First-principles data

| compound | symmetry | theory | result |
|---|---|---|---|
| monoclinic Cl6FeK3Na | C2/m | r²SCAN+U+rVV10 | field gradient Vzz (Na) -0.48 ×10²¹ V/m²; field gradient's asymmetry (Na) 0.34; quadrupole coupling size (Na) 1.20 MHz; highest NQR line (Na) 0.610 MHz; field gradient Vzz (Fe) 20.4 ×10²¹ V/m²; field gradient's asymmetry (Fe) 0.08 |
| tetragonal AlFeMgO4 | P4_122 | r²SCAN+U | field gradient Vzz (Mg) 0.52 ×10²¹ V/m²; field gradient's asymmetry (Mg) 0.24; quadrupole coupling size (Mg) 2.50 MHz; highest NQR line (Mg) 0.741 MHz; field gradient Vzz (Fe) 1.99 ×10²¹ V/m²; field gradient's asymmetry (Fe) 0.29 |
| orthorhombic AgLiTe3U | Cmcm | r²SCAN+rVV10 | field gradient Vzz (Li) 0.092 ×10²¹ V/m²; field gradient's asymmetry (Li) 0.09; quadrupole coupling size (Li) 0.089 MHz; highest NQR line (Li) 0.044 MHz; field gradient Vzz (Ag) 0.26 ×10²¹ V/m²; field gradient's asymmetry (Ag) 0.86 |
| cubic GaNSc3 | Pm-3m | r²SCAN | field gradient Vzz (Sc) -8.29 ×10²¹ V/m²; field gradient's asymmetry (Sc) 0.00; quadrupole coupling size (Sc) 44.1 MHz; highest NQR line (Sc) 9.45 MHz; field gradient Vzz (Ga) 0.00 ×10²¹ V/m²; field gradient Vzz (N) 0.00 ×10²¹ V/m² |
| orthorhombic BeRbScTe3 | Cmcm | r²SCAN+rVV10 | field gradient Vzz (Rb) 1.52 ×10²¹ V/m²; field gradient's asymmetry (Rb) 0.96; quadrupole coupling size (Rb) 4.92 MHz; highest NQR line (Rb) 2.81 MHz; field gradient Vzz (Be) -0.183 ×10²¹ V/m²; field gradient's asymmetry (Be) 0.98 |
| monoclinic AgCl6CsOs | C2 | r²SCAN+rVV10 | field gradient Vzz (Cs) -5.84 ×10²¹ V/m²; field gradient's asymmetry (Cs) 0.64; quadrupole coupling size (Cs) 0.484 MHz; highest NQR line (Cs) 0.099 MHz; field gradient Vzz (Ag) -4.91 ×10²¹ V/m²; field gradient's asymmetry (Ag) 0.14 |
| tetragonal C2CaCoRu | I-4m2 | r²SCAN | field gradient Vzz (C) 0.54 ×10²¹ V/m²; field gradient's asymmetry (C) 1 |
| triclinic C14H32Gd2O28 | P-1 | r²SCAN+rVV10 | field gradient Vzz (Gd) -8.44 ×10²¹ V/m²; field gradient's asymmetry (Gd) 0.39; quadrupole coupling size (Gd) 259 MHz; highest NQR line (Gd) 133 MHz |
| orthorhombic Pd3Sn2 | Ibam | r²SCAN | field gradient Vzz (Sn) -9.99 ×10²¹ V/m²; field gradient's asymmetry (Sn) 0.47 |
| rhombohedral Ca3MoN8Ta3 | R-3m | r²SCAN | field gradient Vzz (Ca) -3.17 ×10²¹ V/m²; field gradient's asymmetry (Ca) 0.39; quadrupole coupling size (Ca) 3.13 MHz; highest NQR line (Ca) 0.660 MHz; field gradient Vzz (Ta) 10.4 ×10²¹ V/m²; field gradient's asymmetry (Ta) 0.57 |
| Hf2Si | P63/mmc | r²SCAN | field gradient Vzz (Si) 0.98 ×10²¹ V/m²; field gradient's asymmetry (Si) 0.00 |
| hexagonal Bi2KRb5 | P-6m2 | r²SCAN+rVV10 | field gradient Vzz (K) 3.28 ×10²¹ V/m²; field gradient's asymmetry (K) 0.00; quadrupole coupling size (K) 4.78 MHz; highest NQR line (K) 2.39 MHz |
| hexagonal lanthanum fluoride sulfide (LaSF) | P-6m2 | r²SCAN | field gradient Vzz (La) 14.7 ×10²¹ V/m²; field gradient's asymmetry (La) 0.00; quadrupole coupling size (La) 73.0 MHz; highest NQR line (La) 15.6 MHz; field gradient Vzz (S) 1.00 ×10²¹ V/m²; field gradient's asymmetry (S) 0.00 |
| rhombohedral Br18Cs2Nb6Pb | R-3 | r²SCAN+rVV10 | field gradient Vzz (Nb) -6.22 ×10²¹ V/m²; field gradient's asymmetry (Nb) 0.02; quadrupole coupling size (Nb) 48.1 MHz; highest NQR line (Nb) 8.01 MHz |
| Sr2CuAsP | Pmmn | r²SCAN+rVV10 | field gradient Vzz (Sr) -1.83 ×10²¹ V/m²; field gradient's asymmetry (Sr) 0.73; quadrupole coupling size (Sr) 13.5 MHz; highest NQR line (Sr) 2.15 MHz; field gradient Vzz (Cu) 6.19 ×10²¹ V/m²; field gradient's asymmetry (Cu) 0.24 |
| Ba3SrMg8 | R3m | r²SCAN | field gradient Vzz (Sr) 0.40 ×10²¹ V/m²; field gradient's asymmetry (Sr) 0.00; quadrupole coupling size (Sr) 2.93 MHz; highest NQR line (Sr) 0.488 MHz |
| K8NbPbAs5 | C2/c | r²SCAN+rVV10 | field gradient Vzz (Nb) -2.23 ×10²¹ V/m²; field gradient's asymmetry (Nb) 0.88; quadrupole coupling size (Nb) 17.2 MHz; highest NQR line (Nb) 2.69 MHz; field gradient Vzz (Pb) -43.2 ×10²¹ V/m²; field gradient's asymmetry (Pb) 0.10 |
| orthorhombic InMnSr2Te5 | Cmc2_1 | r²SCAN+rVV10 | field gradient Vzz (Mn) 1.65 ×10²¹ V/m²; field gradient's asymmetry (Mn) 0.08; quadrupole coupling size (Mn) 13.2 MHz; highest NQR line (Mn) 3.95 MHz; field gradient Vzz (In) -5.95 ×10²¹ V/m²; field gradient's asymmetry (In) 0.93 |
| rhombohedral Ga4Rh2RuSr | R-3m | r²SCAN | field gradient Vzz (Sr) -1.45 ×10²¹ V/m²; field gradient's asymmetry (Sr) 0.00; quadrupole coupling size (Sr) 10.7 MHz; highest NQR line (Sr) 1.78 MHz; field gradient Vzz (Ru) -2.92 ×10²¹ V/m²; field gradient's asymmetry (Ru) 0.00 |
| monoclinic Cu2LiNaO4 | Cm | r²SCAN | field gradient Vzz (Na) 1.55 ×10²¹ V/m²; field gradient's asymmetry (Na) 0.14; quadrupole coupling size (Na) 3.91 MHz; highest NQR line (Na) 1.96 MHz; field gradient Vzz (Li) 0.199 ×10²¹ V/m²; field gradient's asymmetry (Li) 0.88 |
| cubic BPbSc3 | Pm-3m | r²SCAN | field gradient Vzz (Sc) -11.7 ×10²¹ V/m²; field gradient's asymmetry (Sc) 0.00; quadrupole coupling size (Sc) 62.5 MHz; highest NQR line (Sc) 13.4 MHz; field gradient Vzz (Pb) 0.00 ×10²¹ V/m²; field gradient Vzz (B) 0.00 ×10²¹ V/m² |
| orthorhombic AsCaMn2N | Cmcm | r²SCAN | field gradient Vzz (Ca) 2.75 ×10²¹ V/m²; field gradient's asymmetry (Ca) 0.42; quadrupole coupling size (Ca) 2.71 MHz; highest NQR line (Ca) 0.571 MHz; field gradient Vzz (Mn) -7.91 ×10²¹ V/m²; field gradient's asymmetry (Mn) 0.46 |
| tetragonal S5Sn4 | I4/m | r²SCAN+rVV10 | field gradient Vzz (Sn) 3.18 ×10²¹ V/m²; field gradient's asymmetry (Sn) 0.62 |
| orthorhombic LiVO(PO4)·2H2O | Cmce | r²SCAN+U | field gradient Vzz (Li) 0.078 ×10²¹ V/m²; field gradient's asymmetry (Li) 0.36; quadrupole coupling size (Li) 0.076 MHz; highest NQR line (Li) 0.039 MHz; field gradient Vzz (V) 8.22 ×10²¹ V/m²; field gradient's asymmetry (V) 0.01 |
| cubic In2OTi6 | Fm-3m | r²SCAN | field gradient Vzz (Ti) -4.09 ×10²¹ V/m²; field gradient's asymmetry (Ti) 0.00; quadrupole coupling size (Ti) 24.4 MHz; highest NQR line (Ti) 5.24 MHz; field gradient Vzz (In) 0.00 ×10²¹ V/m²; field gradient Vzz (O) 0.00 ×10²¹ V/m² |
| cubic Co4ScTa | F-43m | r²SCAN | field gradient Vzz (Sc) 0.00 ×10²¹ V/m²; field gradient Vzz (Ta) 0.00 ×10²¹ V/m²; field gradient Vzz (Co) -4.66 ×10²¹ V/m²; field gradient's asymmetry (Co) 0.00; quadrupole coupling size (Co) 47.3 MHz; highest NQR line (Co) 10.1 MHz |
| monoclinic Mn2ScTe6Tl3 | C2/m | r²SCAN+rVV10 | field gradient Vzz (Mn) 0.32 ×10²¹ V/m²; field gradient's asymmetry (Mn) 0.15; quadrupole coupling size (Mn) 2.55 MHz; highest NQR line (Mn) 0.762 MHz; field gradient Vzz (Sc) -0.45 ×10²¹ V/m²; field gradient's asymmetry (Sc) 0.56 |
| tetragonal CoFeHf2In2Ir2 | P-4m2 | r²SCAN | field gradient Vzz (Hf) -1.02 ×10²¹ V/m²; field gradient's asymmetry (Hf) 0.05; quadrupole coupling size (Hf) 83.3 MHz; highest NQR line (Hf) 17.9 MHz; field gradient Vzz (Fe) -6.66 ×10²¹ V/m²; field gradient's asymmetry (Fe) 0.06 |
| cubic O3SiYb | Pm-3m | r²SCAN | field gradient Vzz (Yb) 0.00 ×10²¹ V/m²; field gradient Vzz (Si) 0.00 ×10²¹ V/m²; field gradient Vzz (O) 10.1 ×10²¹ V/m²; field gradient's asymmetry (O) 0.00; quadrupole coupling size (O) 6.27 MHz; highest NQR line (O) 1.88 MHz |
| tetragonal CuHfZr4 | P4/mmm | r²SCAN | field gradient Vzz (Hf) 5.91 ×10²¹ V/m²; field gradient's asymmetry (Hf) 0.00; quadrupole coupling size (Hf) 482 MHz; highest NQR line (Hf) 103 MHz; field gradient Vzz (Cu) -2.87 ×10²¹ V/m²; field gradient's asymmetry (Cu) 0.00 |
| rhombohedral BiO6Sr4 | R-3c | r²SCAN | field gradient Vzz (Bi) -5.97 ×10²¹ V/m²; field gradient's asymmetry (Bi) 0.00; quadrupole coupling size (Bi) 60.9 MHz; highest NQR line (Bi) 10.2 MHz; field gradient Vzz (O) 5.56 ×10²¹ V/m²; field gradient's asymmetry (O) 0.28 |
| tetragonal AgZn3Zr12 | P4/mmm | r²SCAN | field gradient Vzz (Ag) 0.31 ×10²¹ V/m²; field gradient's asymmetry (Ag) 0.00 |